{"formula": "cubic ScZrPdPt", "sg": "F4̄3m", "xc": "r²SCAN", "E above hull [meV atom⁻¹]": 91, "cohesive energy [eV/atom]": 5.84, "DOS at E_F [per eV per atom]": 0.81, "band-structure Sommerfeld coefficient γ_band [mJ/(mol K²)]": 7.60, "density [g/cm^3]": 9.97, "formation energy per atom including spin-orbit coupling [eV/atom]": -0.960}
{"formula": "tetragonal CaSbSe₂F", "sg": "P4/nmm", "xc": "r2SCAN+rVV10", "E above hull [meV atom⁻¹]": 22, "cohesive energy [eV/atom]": 4.14, "DOS at E_F [per eV per atom]": 0.01, "band-structure Sommerfeld coefficient γ_band [mJ/(mol K²)]": 0.10, "density [g/cm^3]": 5.02, "formation energy per atom including spin-orbit coupling [eV/atom]": -1.873}